Computed values

* Hf$_3$ZrSe$_8$ (space group P1): PBEsol unit cell volume 266.7 Å³, number of formula units Z 1